formula & symmetry & system & method & remark & result \\
\hline
Ag₂SrSiS₄ & I222, No. 23 & - & r2SCAN meta-GGA & - & elastic constant (C11) 110 GPa; elastic constant (C12) 48.7 GPa; elastic constant (C13) 41.2 GPa; elastic constant (C22) 62.6 GPa; elastic constant (C23) 35.2 GPa; elastic constant (C33) 62.3 GPa \\
ScCuGe2 & Cmcm & - & r2SCAN meta-GGA & - & resistivity times mean free path along worst axis 33.6 ×10⁻¹⁶ Ω m² \\
Mg2Rh4In2B & I4/mmm & - & r2SCAN meta-GGA & metallic, and in good metals electrons carry most of the heat & bulk over shear modulus 2.48; longitudinal sound speed 5.05 km/s; transverse sound speed 2.59 km/s; mean sound speed 2.90 km/s; Debye temperature 349 K; minimum lattice thermal conductivity 0.93 W/(m K) \\
PdF₄ & Cmce, No. 64 & - & r2SCAN+rVV10 & - & unscreened plasma energy of free electrons 0.93 eV; least unscreened plasma energy over polarisations 0.45 eV; lowest plasmon 4.03 eV; interband onset 0.32 eV; width of clear window above plasmon 0.00 eV; sunlight absorbed by an opaque piece 80 % \\
Cr9S14 & P6/m & - & r2SCAN meta-GGA & the magnetic order is undecided & largest atomic moment 2.58 μB; magnetisation 0.17 T; size of the spin polarisation at Fermi level 100 %; lead of parallel spins over the best other order -7 meV per magnetic atom \\
NiCaSi & P4/nmm, No. 129 & - & DFT (PBEsol) & - & computed band gap 0.0 eV \\
MAX-phase Ti₂GeC & - & - & r2SCAN meta-GGA & - & interband ε2 (0.5 eV) 30; interband ε2 (0.75 eV) 26; interband ε2 (1 eV) 25; interband ε2 (1.25 eV) 20; interband ε2 (1.5 eV) 19; interband ε2 (2 eV) 18 \\
Sr2CdIrO6 & P21/c & - & r2SCAN meta-GGA & - & magnetic moment 0.0 μB per atom \\
amorphous Se₀.₃₉Si₀.₃₂Ge₀.₂₉ & - & - & r2SCAN+rVV10 & a learned potential made the glass & density 4.04 g/cm³ \\
Li₈N₂Se & I4₁md, No. 109 & - & HSE06 hybrid DFT & - & computed band gap 3.0 eV \\
NiLa₂Sb₂ & P6₃/mmc, No. 194 & - & HSE06 hybrid DFT & - & computed band gap with spin-orbit coupling 0.00 eV \\
Ruddlesden–Popper Zr₂Ba₃O₇ & - & zirconium-on-barium antisite defect (Zr_Ba), site multiplicity 4, Wyckoff letter e, coordinates 0 0 0.19 & r2SCAN with HSE06 band edges & further charges may be stable & transition level above valence band (+2/+1) 4.10 eV; transition level below conduction band (+2/+1) 0.58 eV \\